Simulation summary

## film of TiAl(110) on bcc W(110), lattice match 4
r2SCAN+rVV10 results
work of separation: 4.49 J/m²
shortest distance across: 2.59 Å
contact potential: -0.796 eV

## RuCoCuAl in P4mm, +6.75% shear strain between [001] and [110]
LDA (VWN) results
net magnetic moment: 0.3 μB/atom

## AgMnCr4Se8 in F-43m, at 300 K
r²SCAN results
remark: metallic, and in good metals electrons carry most of the heat; the lattice part leaves out scattering by electrons, so may be too high
lattice thermal conductivity: 5.5 W/(m K)
isotopically pure lattice thermal conductivity: 5.6 W/(m K)
lattice thermal conductivity in 100 nm grains: 2.7 W/(m K)
lattice thermal diffusivity: 3.1 mm²/s
isochoric heat capacity: 1.80 MJ/(m³ K)
heat capacity weighted anharmonic linewidth percent of frequency: 0.90

## melt-quenched amorphous TiO$_2$, Pb$_{\mathrm{Ti}}$, average over sites
r²SCAN results
remark: the same calculation in HSE06 failed its lab check; a learned potential made the glass
transition level above valence band (+1/0): 0.47 eV
transition level above valence band (0/-1): 1.95 eV
transition level above valence band (-1/-2): 0.92 eV
transition level above valence band (0/-2): 1.43 eV

## B$_5$PAs$_4$ in R3m
r²SCAN results
hole mass (harmonic mean over directions): 0.231 m_e

## Sr$_2$AlSi$_2$ in C2/m
r²SCAN results
states at the Fermi level per eV per atom of its element (Sr 4d): 0.41
states at the Fermi level per eV per atom of its element (Al 3p): 0.32
states at the Fermi level per eV per atom of its element (Si 3p): 0.28

## Cu(111)/FeB-type TiSi(001)
r2SCAN+rVV10 results
remark: this method failed its lab check
work of separation: 2.96 J/m²
work of adhesion (at most twice the metal's surface energy): 2.96 J/m²
contact angle: 54 degrees

## Rb$_2$PuCl$_6$ in P-3m1
GGA-PBEsol results
density: 3.909 g/cm³
mean distance to the nearest neighbour: 2.785 Å
lattice constant a: 7.234 Å
lattice constant c: 5.883 Å
mean distance from the Rb site to its 12 nearest neighbours: 3.598 Å

## La2Pt6Si in C2/m
r²SCAN results
colour CIELAB (L*): 79
colour CIELAB (a*): 2
colour CIELAB (b*): 6
colour CIELAB (C*): 6

## NaZrPO$_5$ in C2/c
GGA-PBEsol results
elastic Debye temperature: 378.0 K

## monolayer PtSe$_2$/Fe(110) interface
r2SCAN+rVV10 with HSE06 band edges results
remark: this method failed a lab check: a barrier's change between two contacts, against spectra
electron barrier: 1.146 eV
hole barrier: 0.595 eV

## MoRhPd in I4mm
r²SCAN results
remark: metallic, and in good metals electrons carry most of the heat
bulk over shear modulus: 2.30
longitudinal sound speed: 5.68 km/s
transverse sound speed: 2.98 km/s
mean sound speed: 3.33 km/s
Debye temperature: 405 K
minimum lattice thermal conductivity: 1.1 W/(m K)

## Pb2SiS4 in P21/c
r²SCAN results
energy above hull: 5 meV/atom
cohesive energy: 3.91 eV/atom
density: 5.24 g/cm³
formation energy with spin-orbit coupling: -0.679 eV/atom
expt.: density 5.44 g/cm³ (monoclinic, directly measured density)

## GeSi$_3$H$_2$Cl$_2$ in Pm
r²SCAN results
formation energy: -0.4 eV/atom

## dirubidium molybdate in C2/m
HSE results
calculated least direct gap: 6.10 eV
calculated band gap with spin-orbit coupling: 5.97 eV

## Ca$_2$La$_2$Zn$_3$ in R-3m
r²SCAN results
interband ε2 (0.5 eV): 83
interband ε2 (0.75 eV): 42
interband ε2 (1 eV): 24
interband ε2 (1.25 eV): 23
interband ε2 (1.5 eV): 19
interband ε2 (2 eV): 18

## NdCoGa in Pnma
r²SCAN results
states at the Fermi level per eV per atom of its element (Nd 5d): 0.55
states at the Fermi level per eV per atom of its element (Co 3d): 0.50
states at the Fermi level per eV per atom of its element (Ga 4s): 0.016
states at the Fermi level per eV per atom of its element (Ga 4p): 0.40

## monoclinic HfO2 in P21/c, Ti on Hf's site next to a vacancy of O
HSE results
binding energy (positive if they attract) (Fermi level at the host's own trapped hole's level): 0.31 eV
binding energy (positive if they attract) (Fermi level at mid-gap): 0.51 eV
binding energy (positive if they attract) (Fermi level at the conduction band's bottom): -0.14 eV
binding energy (positive if they attract) (between neutral defects): 0.91 eV

## Ba$_2$EuNbO$_6$ in Fm-3m
r²SCAN results
magnetisation: 0.45 T

## AgPaV$_2$O$_8$ in P-3m1
HSE results
calculated band gap: 4.0 eV

## LiBa$_4$B$_3$N$_6$ in Im-3m
r²SCAN results
density: 4.61 g/cm³
cohesive energy: 5.25 eV/atom
expt.: density 4.564 g/cm³ (cubic, X-ray density)

## La$_5$Mo$_4$O$_{16}$ in P1
r2SCAN+U results
energy above hull: 19 meV/atom
density: 6.64 g/cm³

## Sr$_7$CaRh$_2$O$_{12}$ in R32
r²SCAN results
volume: 14 Å³/atom

## C16H10ClNO2 in P-1
r2SCAN with spin–orbit coupling results
valence spin splitting: 0.00 meV
valence spin splitting coefficient α: 0.00 eV Å
conduction spin splitting: 0.00 meV
conduction spin splitting coefficient α: 0.00 eV Å